Calculated properties

[PBEsol+SOC] Ti₄CoAg intermetallic (space group #123): total magnetic moment = 0.32 μB/formula unit
[PBEsol] PbMn6Te7 (space group R3m) (remark: doubtful; another spin order may be lower): total spin moment = 9.86 μB/formula unit
[r2SCAN] linnaeite (Co₃S₄): total magnetic moment = 0.00 μB/formula unit
[r2SCAN] Ga₂MnO₂S₂ (space group #5) (remark: not the ground state): total magnetic moment per formula unit = 5.00 μB
[r2SCAN] VPd5 (space group C2/m): net moment = 1.75 μB per formula unit
[r2SCAN] kesterite-type Cu₂SiTe₄Zn: net magnetic moment = 0.00 μB/formula unit
[PBE] pyrite-type Bi₂Pt (space group #205): magnetic moment per formula unit = 0.00 μB
[r2SCAN+SOC] Mn₂W intermetallic (space group #12) (remark: another spin order may be lower): magnetic moment per formula unit = 2.66 μB
[r2SCAN] lutetium zirconium nitride Lu₃ZrN₄ (space group #194) (remark: the magnetic order is undecided): net magnetic moment = 0.00 μB per formula unit
[vdW-DF3-opt2] IInO (space group #63): net magnetic moment = 0.00 μB per formula unit
[r2SCAN] CuPSZr (space group #156): total magnetic moment per formula unit = 0.00 μB
[HSE06] LiNiSbO4 (space group P4122): magnetic moment = 0.00 μB/formula unit
[TM] ScMnPt₂ intermetallic (space group #123) (remark: other calculations of this phase find no net moment): net magnetic moment = 3.89 μB per formula unit
[r2SCANh] rubidium lithium dysprosium bromide Rb₂LiDyBr₆ (space group #123) (remark: another spin order may be lower): magnetic moment = 5.0 μB per formula unit
[r2SCAN+U] GaRuNbO6 (space group P-1): magnetic moment = 0.00 μB per formula unit
[PBE] tantalum vanadium selenide TaVSe₅ (space group #107) (remark: another spin order may be lower): net magnetic moment per formula unit = 0.70 μB
[r2SCAN+U] cesium manganese fluoride Cs₂MnF₄ (space group #62) (remark: the magnetic order is undecided): magnetic moment = 0.00 μB/formula unit
[PBE] ZrPd₂Au intermetallic (space group #139): magnetic moment per formula unit = 0.00 μB
[r2SCAN] copper indium fluoride CuInF₆ (space group #148): total spin moment = 0.00 μB per formula unit
[r2SCAN] cerium platinum nitride CePtN (space group #63): magnetic moment = 0.00 μB/formula unit
[PBEsol] yttrium ruthenium arsenide YRu₂As₂ (space group #139): total magnetic moment = 0.00 μB per formula unit
[r2SCAN+rVV10] bismuth copper sulfide BiCuS (space group #62): net magnetic moment = 0.00 μB/formula unit
[PBEsol] BaBr₆O₂U (space group #1): magnetic moment = 0.00 μB per formula unit
[r2SCAN] Wadsley–Roth Nb₉O₂₅P (space group #82): net magnetic moment per formula unit = 0.00 μB
[PBEsol+SOC] zinc europium antimonide Zn₂EuSb₂ (space group #164): total spin moment per formula unit = 6.89 μB
[PBEsol] Pr₂MgAu₄Hg₂ intermetallic (space group #166) (remark: 4f moments left out): magnetic moment per formula unit = 0.00 μB
[r2SCAN+rVV10] mercury cadmium telluride Hg₄CdTe₅ (space group #46): total spin moment per formula unit = 0.00 μB
[r2SCAN+rVV10] C₁₆H₂₈MnN₁₀O₁₀ (space group #2): total spin moment per formula unit = 5.00 μB
[PBE+U] strontium manganese molybdenum oxide Sr₄Mn₆MoO₁₆ (space group #217) (remark: another spin order may be lower): magnetic moment = 24.00 μB/formula unit
[r2SCAN] NSi₃Ti₅ (space group #193): net magnetic moment = 0.00 μB/formula unit
[r2SCAN] lanthanum copper antimonide LaCu₂Sb₂ (space group #129): magnetic moment per formula unit = 0.00 μB
[r2SCAN+rVV10] Cr2Se9 (space group C2/c): total magnetic moment per formula unit = 0.00 μB